Calculated properties

1. Ti3Ni4Sb4 (I-42m), holes: HSE06 with spin–orbit coupling maximum PF/τ at 300 K 19 ×10¹⁰ W/(m K² s), maximum PF/τ at 600 K 46 ×10¹⁰ W/(m K² s), maximum PF/τ at 900 K 66 ×10¹⁰ W/(m K² s)
2. orthorhombic CsPO$_3$ (Pnma), free holes: r2SCAN with spin–orbit coupling (remark: The holes are so heavy that they may hop rather than move in bands, which the calculation assumes) maximum PF/τ at 300 K 8.6 ×10¹⁰ W/(m K² s), maximum PF/τ at 600 K 9.7 ×10¹⁰ W/(m K² s), maximum PF/τ at 900 K 8.8 ×10¹⁰ W/(m K² s)
3. tetragonal AlAgSe$_2$ (P$\bar{4}$m2), mobile electrons: HSE06 with spin–orbit coupling maximum PF/τ at 300 K 1.7 ×10¹⁰ W/(m K² s), maximum PF/τ at 600 K 4.6 ×10¹⁰ W/(m K² s), maximum PF/τ at 900 K 8.1 ×10¹⁰ W/(m K² s)
4. cubic Hg$_3$MgS$_4$ (P$\bar{4}$3m), free holes: r2SCAN with spin–orbit coupling (remark: The undoped crystal's own electrons and holes change the coefficient by 10 μV/K or more up to 10¹⁹ per cm³ at 900 K, and the second set's often at heavier doping and lower temperature too. Those values hang on the gap, and on giving electrons and holes the same relaxation time. r2SCAN usually makes a gap too narrow. HSE06 gives these bands a gap of 1.36 eV) maximum PF/τ at 300 K 18 ×10¹⁰ W/(m K² s), maximum PF/τ at 600 K 49 ×10¹⁰ W/(m K² s), maximum PF/τ at 900 K 78 ×10¹⁰ W/(m K² s)
5. orthorhombic GaSbO$_4$ (Cmmm), free holes: HSE06 with spin–orbit coupling maximum PF/τ at 300 K 4.8 ×10¹⁰ W/(m K² s), maximum PF/τ at 600 K 14 ×10¹⁰ W/(m K² s), maximum PF/τ at 900 K 26 ×10¹⁰ W/(m K² s)
6. orthorhombic AgYSrSe$_3$ (Cmcm), free holes: HSE06 with spin–orbit coupling (S²σ/τ)_max at T = 300 K subject to abs(S) ≥ 100 μV/K 5.0 ×10¹⁰ W/(m K² s)
7. monoclinic As$_5$Te$_7$I (Cm), mobile electrons: HSE06 with spin–orbit coupling maximum PF/τ at 300 K 12 ×10¹⁰ W/(m K² s), maximum PF/τ at 600 K 26 ×10¹⁰ W/(m K² s), maximum PF/τ at 900 K 38 ×10¹⁰ W/(m K² s)
8. half-Heusler ZrFeTe, free holes: HSE06 with spin–orbit coupling maximum PF/τ at 300 K 31 ×10¹⁰ W/(m K² s), maximum PF/τ at 600 K 81 ×10¹⁰ W/(m K² s), maximum PF/τ at 900 K 120 ×10¹⁰ W/(m K² s)
9. triclinic Ga$_7$InO$_{12}$ (P$\bar{1}$), free holes: r2SCAN with spin–orbit coupling maximum PF/τ at 300 K 13 ×10¹⁰ W/(m K² s), maximum PF/τ at 600 K 16 ×10¹⁰ W/(m K² s), maximum PF/τ at 900 K 17 ×10¹⁰ W/(m K² s)
10. tetragonal Hg$_4$Te$_2$SeS (I$\bar{4}$2m), free holes: HSE06 with spin–orbit coupling maximum PF/τ at 300 K 4.0 ×10¹⁰ W/(m K² s), maximum PF/τ at 600 K 15 ×10¹⁰ W/(m K² s), maximum PF/τ at 900 K 32 ×10¹⁰ W/(m K² s)
11. trigonal Al$_2$Rb$_2$Sb$_2$O$_7$ (P$\bar{3}$m1), free holes: r2SCAN with spin–orbit coupling maximum PF/τ at 300 K 14 ×10¹⁰ W/(m K² s), maximum PF/τ at 600 K 17 ×10¹⁰ W/(m K² s), maximum PF/τ at 900 K 17 ×10¹⁰ W/(m K² s)
12. monoclinic CaP$_7$ (P2$_1$/c), mobile electrons: r2SCAN with spin–orbit coupling (remark: The undoped crystal's own electrons and holes change the coefficient by 10 μV/K or more up to 10¹⁸ per cm³ at 900 K, and the second set's often at heavier doping and lower temperature too. Those values hang on the gap, and on giving electrons and holes the same relaxation time. r2SCAN usually makes a gap too narrow. HSE06 gives these bands a gap of 1.62 eV) maximum PF/τ at 300 K 6.7 ×10¹⁰ W/(m K² s), maximum PF/τ at 600 K 17 ×10¹⁰ W/(m K² s), maximum PF/τ at 900 K 24 ×10¹⁰ W/(m K² s)
13. orthorhombic Ga$_2$Te$_3$ (Imm2), mobile electrons: r2SCAN with spin–orbit coupling (remark: The undoped crystal's own electrons and holes change the coefficient by 10 μV/K or more up to 10¹⁸ per cm³ at 600 K and up to 10¹⁹ at 900 K, and the second set's often at heavier doping and lower temperature too. Those values hang on the gap, and on giving electrons and holes the same relaxation time. r2SCAN usually makes a gap too narrow. HSE06 gives these bands a gap of 0.92 eV) maximum PF/τ at 300 K 15 ×10¹⁰ W/(m K² s), maximum PF/τ at 600 K 49 ×10¹⁰ W/(m K² s), maximum PF/τ at 900 K 88 ×10¹⁰ W/(m K² s)
14. monoclinic NbCuO$_3$ (P2$_1$/c), mobile electrons: HSE06 with spin–orbit coupling (S²σ/τ)_max at T = 300 K subject to abs(S) ≥ 100 μV/K 11 ×10¹⁰ W/(m K² s)
15. orthorhombic La$_2$CN$_3$Cl (Cmmm), mobile electrons: r2SCAN with spin–orbit coupling maximum PF/τ at 300 K 6.2 ×10¹⁰ W/(m K² s), maximum PF/τ at 600 K 14 ×10¹⁰ W/(m K² s), maximum PF/τ at 900 K 19 ×10¹⁰ W/(m K² s)
16. monoclinic SiSeS (P2$_1$/c), free holes: r2SCAN with spin–orbit coupling maximum PF/τ at 300 K 21 ×10¹⁰ W/(m K² s), maximum PF/τ at 600 K 26 ×10¹⁰ W/(m K² s), maximum PF/τ at 900 K 27 ×10¹⁰ W/(m K² s)
17. orthorhombic BeHgS$_2$ (Pna2$_1$), free holes: r2SCAN with spin–orbit coupling (S²σ/τ)_max at T = 300 K subject to abs(S) ≥ 100 μV/K 8.1 ×10¹⁰ W/(m K² s)
18. tetragonal AlHg$_2$CuSe$_4$ (I$\bar{4}$), free holes: HSE06 with spin–orbit coupling maximum PF/τ at 300 K 11 ×10¹⁰ W/(m K² s), maximum PF/τ at 600 K 37 ×10¹⁰ W/(m K² s), maximum PF/τ at 900 K 63 ×10¹⁰ W/(m K² s)
19. rhombohedral Ag$_3$YS$_3$ (R$\bar{3}$), mobile electrons: HSE06 with spin–orbit coupling (S²σ/τ)_max at T = 300 K subject to abs(S) ≥ 100 μV/K 2.6 ×10¹⁰ W/(m K² s)
20. Cd2TeSe (P-4m2), holes: HSE06 with spin–orbit coupling maximum PF/τ at 300 K 5.6 ×10¹⁰ W/(m K² s), maximum PF/τ at 600 K 17 ×10¹⁰ W/(m K² s), maximum PF/τ at 900 K 36 ×10¹⁰ W/(m K² s)
21. orthorhombic ZrAgF$_5$ (Immm), mobile electrons: HSE06 with spin–orbit coupling (S²σ/τ)_max at T = 300 K subject to abs(S) ≥ 100 μV/K 3.4 ×10¹⁰ W/(m K² s)
22. BaZnSn2F8 (P-1), electrons: r2SCAN with spin–orbit coupling (S²σ/τ)_max at T = 300 K subject to abs(S) ≥ 100 μV/K 13 ×10¹⁰ W/(m K² s)
23. trigonal Na$_2$BaMgP$_2$O$_8$ (P$\bar{3}$), mobile electrons: r2SCAN with spin–orbit coupling maximum PF/τ at 300 K 2.9 ×10¹⁰ W/(m K² s), maximum PF/τ at 600 K 7.9 ×10¹⁰ W/(m K² s), maximum PF/τ at 900 K 14 ×10¹⁰ W/(m K² s)
24. triclinic Sn$_2$CaF$_6$ (P$\bar{1}$), free holes: HSE06 with spin–orbit coupling maximum PF/τ at 300 K 11 ×10¹⁰ W/(m K² s), maximum PF/τ at 600 K 17 ×10¹⁰ W/(m K² s), maximum PF/τ at 900 K 19 ×10¹⁰ W/(m K² s)
25. monoclinic Pd$_4$Ti$_2$HfAs$_4$ (Pm), mobile electrons: HSE06 with spin–orbit coupling maximum PF/τ at 300 K 2.0 ×10¹⁰ W/(m K² s), maximum PF/τ at 600 K 3.2 ×10¹⁰ W/(m K² s), maximum PF/τ at 900 K 2.3 ×10¹⁰ W/(m K² s)
26. SmBi2O4Cl (P4/mmm), holes: r2SCAN with spin–orbit coupling maximum PF/τ at 300 K 13 ×10¹⁰ W/(m K² s), maximum PF/τ at 600 K 37 ×10¹⁰ W/(m K² s), maximum PF/τ at 900 K 53 ×10¹⁰ W/(m K² s)
27. LiGaBr4 (P21/c), electrons: r2SCAN with spin–orbit coupling maximum PF/τ at 300 K 3.0 ×10¹⁰ W/(m K² s), maximum PF/τ at 600 K 7.6 ×10¹⁰ W/(m K² s), maximum PF/τ at 900 K 13 ×10¹⁰ W/(m K² s)
28. monoclinic Ti$_2$MgO$_5$ (C2/c), free holes: r2SCAN with spin–orbit coupling maximum PF/τ at 300 K 17 ×10¹⁰ W/(m K² s), maximum PF/τ at 600 K 29 ×10¹⁰ W/(m K² s), maximum PF/τ at 900 K 29 ×10¹⁰ W/(m K² s)
29. tetragonal Ir$_5$Sc$_2$SiB$_2$ (P4/mbm), mobile electrons: r2SCAN with spin–orbit coupling (remark: The undoped crystal's own electrons and holes change the coefficient by 10 μV/K or more up to 10²¹ per cm³ at 300 K, up to 10²¹ at 600 K and up to 10²¹ at 900 K, and the second set's often at heavier doping and lower temperature too. Those values hang on the overlap, and on giving electrons and holes the same relaxation time. r2SCAN can close a real gap. HSE06 gives these bands no gap) maximum PF/τ at 300 K 7.7 ×10¹⁰ W/(m K² s), maximum PF/τ at 600 K 28 ×10¹⁰ W/(m K² s), maximum PF/τ at 900 K 52 ×10¹⁰ W/(m K² s)
30. orthorhombic ScCuBaTe$_3$ (Cmcm), free holes: r2SCAN with spin–orbit coupling (remark: The undoped crystal's own electrons and holes change the coefficient by 10 μV/K or more up to 10¹⁹ per cm³ at 600 K and up to 10¹⁹ at 900 K, and the second set's often at heavier doping and lower temperature too. Those values hang on the gap, and on giving electrons and holes the same relaxation time. r2SCAN usually makes a gap too narrow. HSE06 gives these bands a gap of 0.60 eV) (S²σ/τ)_max at T = 300 K subject to abs(S) ≥ 100 μV/K 2.4 ×10¹⁰ W/(m K² s), (S²σ/τ)_max at T = 600 K subject to abs(S) ≥ 100 μV/K 11 ×10¹⁰ W/(m K² s)
31. monoclinic BiSO$_4$F (C2/m), mobile electrons: HSE06 with spin–orbit coupling maximum PF/τ at 300 K 9.7 ×10¹⁰ W/(m K² s), maximum PF/τ at 600 K 21 ×10¹⁰ W/(m K² s), maximum PF/τ at 900 K 32 ×10¹⁰ W/(m K² s)
32. monoclinic Y$_4$C$_7$ (P2$_1$/c), mobile electrons: r2SCAN with spin–orbit coupling (remark: The undoped crystal's own electrons and holes change the coefficient by 10 μV/K or more up to 10¹⁹ per cm³ at 300 K, up to 10¹⁹ at 600 K and up to 10²⁰ at 900 K, and the second set's often at heavier doping and lower temperature too. Those values hang on the gap, and on giving electrons and holes the same relaxation time. r2SCAN usually makes a gap too narrow. HSE06 gives these bands a gap of 0.33 eV) maximum PF/τ at 300 K 4.3 ×10¹⁰ W/(m K² s), maximum PF/τ at 600 K 14 ×10¹⁰ W/(m K² s), maximum PF/τ at 900 K 26 ×10¹⁰ W/(m K² s)